| Crystal | Symmetry | Theory | Result |
|---|---|---|---|
| Mn2MoV3 | P4/mmm | r²SCAN | G-modulus 98.5 GPa; Young modulus 234 GPa; Poisson's ratio 0.19; theoretical density 7.25 g/cc; hydrostatic bulk modulus 124 GPa; universal anisotropy index A^U 0.08 |
| Mg5Ag6Au | Immm | r²SCAN | DOS at the Fermi level (SOC included) 0.28 per eV per atom |
| Y4CoSe3 | P2/c | r²SCAN | G-modulus 42.6 GPa; Young modulus 106 GPa; Poisson's ratio 0.24; theoretical density 5.59 g/cc; hydrostatic bulk modulus 68.7 GPa; universal anisotropy index A^U 0.28 |
| 1L gallium selenide in contact with magnesium(10-10) | - | r²SCAN+rVV10 | unrelaxed work of separation W_sep 0.336 J m-2; interlayer spacing at the contact 2.86 angstrom; contact work function 3.70 eV; vacuum level shift on adding the 2D layer 0.106 eV |